Simulation summary

Crystal, Symmetry, Functional, Result
Li2SOH2, No. 31, MACE-MPA-0+D3(BJ) (machine-learned potential), volume of the conventional unit cell 131.8 Å³; number of formula units Z 2
Pb2SeTe, No. 166, DFT (LDA), conventional cell volume (hexagonal axes) 357.9 Å³; number of formula units Z 3
Pd, Fm-3m, DFT-PBEsol, unit cell volume 58.09 Å³; number of atoms in the cell 4
Ni2ZnCa2, No. 71, SevenNet-l3i5 (machine-learned potential), unit-cell volume (10 atoms) 192.7 Å³
V2AlLiS6, No. 5, r2SCAN+rVV10, unit cell volume (20 atoms) 406.2 Å³
TiRbSe2, No. 15, DFT-r2SCAN, cell volume V 528.5 Å³; number of formula units Z 4
Zn2Au5CuY8, No. 139, MACE-MPA-0 (machine-learned potential), unit cell volume (Z = 2) 740.9 Å³
InWZr2, No. 123, DFT-HSE06, unit cell volume (4 atoms) 81.70 Å³